Computed values

Calculations on orthorhombic Sc2YIO8 (#65) with DFT (r2SCAN) yield a per-atom electron population of the occupied Y(4d) states of 1.1, an yttrium 4d band centre (filled states only, valence band top at zero) of -2.75 eV, a per-atom electron population of the occupied Sc(3d) states of 1.2, a scandium 3d band centre (filled states only, valence band top at zero) of -2.55 eV, a per-atom electron population of the occupied I(5p) states of 1.4 and an iodine 5p band centre (filled states only, valence band top at zero) of -6.60 eV.